r²SCAN+rVV10 gives trigonal Sn₃As₂Te₆ (P3̄, No. 147) a ΔE_hull of 105 meV/atom, an atomization energy per atom of 2.92 eV per atom, a N(EF) of 0.07 per eV per atom, an unrenormalized Sommerfeld coefficient γ0 of 1.9 mJ/(mol K²), a ρ of 5.82 g cm⁻³ and a SOC-corrected formation energy of -0.050 eV per atom.